At the r2SCAN level, CoRu₂Al₃ (P4/mmm) (remark: The state that began with all its spins parallel has lost its moments, and lies 16 meV per spin above this order in r2SCAN, which is far less than parallel spins do in the model. So its spins don't follow the model, and none of these values can be relied on) shows an energy span of the magnon dispersion of 238 meV and a maximum magnon velocity v_max of 92 km/s. According to r2SCAN, Hf₃Fe₂In₃ (P-62m) has an energy span of the magnon dispersion of 373 meV. At the r2SCAN level, BiInRuO₆ (P-31c) shows an energy span of the magnon dispersion of 79 meV.